Crystal; Symmetry; Case; Theory; Calculated band gap Eg [eV]
NbPt₃; P4/mmm; -; DFT-HSE06; 0.00
YSn₃; Cmcm; 2 GPa; DFT (LDA); 0.00